DFT results

At the DFT-HSE06 level, BiCrO₃ (bismuth chromite) (R3̄c, #167) (remark: not the ground state) shows a net spin moment of 0.6 Bohr magnetons per atom. In experiments on BiCrO3 (C2/c), the saturation moment per atom is 0.01 μB (in a saturating field, approximate weak net moment of antiferromagnet, below 120 K).

At the r2SCAN+rVV10 level, Pbcm TlF(100) on R-3m GeSb2Te4(0001) shows a work of separation W_sep of 0.292 J/m^2, a shortest distance across the interface of 3.78 angstrom and an interfacial dipole of 0.0185 eV.